[PBEsol] CdNiBa2 [R3m, No. 160]: elastic constant C13 = 7.54 GPa, elastic constant C33 = 19.38 GPa, elastic constant C44 = 4.49 GPa, Poisson's ratio (Hill average) = 0.391, longitudinal speed of sound in a polycrystal = 2.127 km/s, transverse speed of sound in a polycrystal = 0.901 km/s
[HSE06] TiSi3C4 [R3m]: elastic constant C13 = 84.11 GPa, elastic constant C33 = 484.6 GPa, elastic constant C44 = 42.15 GPa, Poisson's ratio (Hill average) = 0.300
[PBEsol] LuFrTe2 [P63/mmc, No. 194]: elastic constant C13 = 19.81 GPa, elastic constant C33 = 61.70 GPa, elastic constant C44 = 20.28 GPa, Poisson's ratio (Hill average) = 0.256, longitudinal speed of sound in a polycrystal = 2.733 km/s, transverse speed of sound in a polycrystal = 1.566 km/s
[LDA] MnLiTl2H6 [P-3m1, No. 164]: elastic constant C13 = 14.95 GPa, elastic constant C33 = 71.88 GPa, elastic constant C44 = 8.57 GPa, largest spin moment on one atom = 1.576 μB, magnetocrystalline anisotropy (positive for an easy axis) = -0.007 meV/atom, magnetocrystalline anisotropy per volume (positive for an easy axis) = -0.110 MJ/m³
[HSE06] BiKF4 [I41/amd, No. 141]: elastic constant C13 = 46.50 GPa, elastic constant C33 = 122.2 GPa, elastic constant C44 = 25.59 GPa, Poisson's ratio (Hill average) = 0.323, longitudinal speed of sound in a polycrystal = 4.240 km/s, transverse speed of sound in a polycrystal = 2.170 km/s
[r²SCAN] AlWMo2 [P4/mmm, No. 123]: elastic constant C13 = 189.6 GPa, elastic constant C33 = 350.5 GPa, elastic constant C44 = 91.23 GPa, Poisson's ratio (Hill average) = 0.337, longitudinal speed of sound in a polycrystal = 5.699 km/s, transverse speed of sound in a polycrystal = 2.824 km/s
[PBEsol] VZnAl2 [I-4m2]: elastic constant C13 = 64.30 GPa, elastic constant C33 = 237.3 GPa, elastic constant C44 = 98.70 GPa, Poisson's ratio (Hill average) = 0.226, longitudinal speed of sound in a polycrystal = 6.906 km/s, transverse speed of sound in a polycrystal = 4.111 km/s